Simulation summary

Formula & Space group & Functional & Result \\
\hline
monoclinic Sc$_{4}$Ni$_{3}$Cu$_{2}$ & No. 12 & DFT (r2SCAN) & imaginary part of the dielectric constant due to interband transitions at 3 eV 12; imaginary part of the dielectric constant due to interband transitions at 5 eV 8.0 \\
hexagonal Zr$_{3}$Ni$_{2}$PdAl$_{3}$ & No. 189 & DFT (r2SCAN) & imaginary part of the dielectric constant due to interband transitions at 3 eV 15; imaginary part of the dielectric constant due to interband transitions at 5 eV 10 \\
tetragonal Pd$_{7}$GaTe$_{2}$ & No. 139 & DFT (r2SCAN) & imaginary part of the dielectric constant due to interband transitions at 0.5 eV 30; imaginary part of the dielectric constant due to interband transitions at 0.75 eV 59; imaginary part of the dielectric constant due to interband transitions at 1 eV 55; imaginary part of the dielectric constant due to interband transitions at 1.25 eV 35; imaginary part of the dielectric constant due to interband transitions at 1.5 eV 35; imaginary part of the dielectric constant due to interband transitions at 2 eV 20 \\
tetragonal LaAg$_{2}$In$_{2}$ & No. 139 & DFT (r2SCAN) & imaginary part of the dielectric constant due to interband transitions at 3 eV 13; imaginary part of the dielectric constant due to interband transitions at 5 eV 4.3 \\
π-Mg$_{3}$FeAl$_{9}$Si$_{5}$ & - & DFT (r2SCAN) & imaginary part of the dielectric constant due to interband transitions at 0.5 eV 41; imaginary part of the dielectric constant due to interband transitions at 0.75 eV 55; imaginary part of the dielectric constant due to interband transitions at 1 eV 47; imaginary part of the dielectric constant due to interband transitions at 1.25 eV 42; imaginary part of the dielectric constant due to interband transitions at 1.5 eV 29; imaginary part of the dielectric constant due to interband transitions at 2 eV 28 \\
monoclinic Sn$_{3}$SeS$_{2}$ & No. 15 & r2SCAN+rVV10 & imaginary part of the dielectric constant due to interband transitions at 3 eV 21; imaginary part of the dielectric constant due to interband transitions at 5 eV 5.7 \\
MgIrPtIn & F-43m & DFT (r2SCAN) & imaginary part of the dielectric constant due to interband transitions at 3 eV 11; imaginary part of the dielectric constant due to interband transitions at 5 eV 7.3 \\
orthorhombic Sc$_{3}$Ag$_{4}$Zn$_{4}$ & No. 71 & DFT (r2SCAN) & imaginary part of the dielectric constant due to interband transitions at 3 eV 8.6; imaginary part of the dielectric constant due to interband transitions at 5 eV 6.3 \\
tetragonal Au$_{6}$InSb & No. 123 & DFT (r2SCAN) & imaginary part of the dielectric constant due to interband transitions at 0.5 eV 111; imaginary part of the dielectric constant due to interband transitions at 0.75 eV 70; imaginary part of the dielectric constant due to interband transitions at 1 eV 49; imaginary part of the dielectric constant due to interband transitions at 1.25 eV 40; imaginary part of the dielectric constant due to interband transitions at 1.5 eV 33; imaginary part of the dielectric constant due to interband transitions at 2 eV 17 \\
Ni2In-type MnFeGe & - & DFT (r2SCAN) & imaginary part of the dielectric constant due to interband transitions at 0.5 eV 37; imaginary part of the dielectric constant due to interband transitions at 0.75 eV 27; imaginary part of the dielectric constant due to interband transitions at 1 eV 24; imaginary part of the dielectric constant due to interband transitions at 1.25 eV 26; imaginary part of the dielectric constant due to interband transitions at 1.5 eV 21; imaginary part of the dielectric constant due to interband transitions at 2 eV 18 \\
orthorhombic Mg$_{6}$AgZn$_{5}$ & No. 65 & DFT (r2SCAN) & imaginary part of the dielectric constant due to interband transitions at 0.5 eV 70; imaginary part of the dielectric constant due to interband transitions at 0.75 eV 55; imaginary part of the dielectric constant due to interband transitions at 1 eV 81; imaginary part of the dielectric constant due to interband transitions at 1.25 eV 52; imaginary part of the dielectric constant due to interband transitions at 1.5 eV 26; imaginary part of the dielectric constant due to interband transitions at 2 eV 8.8 \\
hexagonal La$_{2}$ZnSi$_{3}$ & No. 187 & DFT (r2SCAN) & imaginary part of the dielectric constant due to interband transitions at 0.5 eV 84; imaginary part of the dielectric constant due to interband transitions at 0.75 eV 53; imaginary part of the dielectric constant due to interband transitions at 1 eV 28; imaginary part of the dielectric constant due to interband transitions at 1.25 eV 24; imaginary part of the dielectric constant due to interband transitions at 1.5 eV 20; imaginary part of the dielectric constant due to interband transitions at 2 eV 19 \\
tetragonal Sc$_{2}$MgH$_{2}$ & No. 139 & DFT (r2SCAN) & imaginary part of the dielectric constant due to interband transitions at 3 eV 5.9; imaginary part of the dielectric constant due to interband transitions at 5 eV 3.0 \\
Ti5Ta2Mo5 & C2/m & DFT (r2SCAN) & imaginary part of the dielectric constant due to interband transitions at 3 eV 19; imaginary part of the dielectric constant due to interband transitions at 5 eV 15 \\
rhombohedral Ba$_{2}$NiRhZn$_{6}$ & No. 166 & DFT (r2SCAN) & imaginary part of the dielectric constant due to interband transitions at 3 eV 9.5; imaginary part of the dielectric constant due to interband transitions at 5 eV 5.4 \\
rhombohedral Ba$_{2}$CaPt$_{9}$ & No. 166 & DFT (r2SCAN) & imaginary part of the dielectric constant due to interband transitions at 3 eV 11; imaginary part of the dielectric constant due to interband transitions at 5 eV 6.0 \\